DFT results

Crystal & Symmetry & Method & Result \\
\hline
La₈CuGa₇O₂₄ & P-1, #2 & HSE06 & unit cell volume 471.6 Å³; number of formula units Z 1; volume per atom 11.79 Å³ \\
Re₂B & I4/mcm, #140 & PBE & conventional cell volume 140.2 Å³; number of formula units Z 4 \\
In₂GaP₃ & P3m1, #156 & MACE-MPA-0+D3(BJ) (machine-learned potential) & cell volume 144.5 Å³; number of atoms in the cell 6 \\
CaClI & P3m1 & r²SCAN+rVV10 & cell volume V 100.1 Å³; number of atoms in the cell 3 \\
ordered Zr₀.₅Ti₀.₅F₂ & Pm, #6 & r²SCAN+D3(BJ) & unit cell volume (6 atoms) 75.39 Å³ \\
SbB₃O₆ & Cmc2₁, #36 & r2SCAN & volume of the unit cell 518.4 Å³; number of atoms in the cell 40 \\
beta-lithium aluminide & - & PBE & unit-cell volume 256.3 Å³; number of formula units Z 8 \\
BaGeO₂ & Cc, #9 & r2SCAN & unit-cell volume (16 atoms) 301.8 Å³ \\